Al5Sn (Cmmm), on the lattice of Al5Ge / DFT-PBEsol / density of states within about 0.2 eV of the Fermi energy: 0.402 states/eV per atom / orientationally averaged unscreened plasma frequency: 11.53 eV / (ρλ)_avg over directions: 5.465 10⁻¹⁶ Ω m²
CeCoSi (P4/nmm), +1.5% uniaxial strain along [001] / DFT-PBEsol (remark: doubtful) / density of states within about 0.2 eV of the Fermi energy: 1.620 states/eV per atom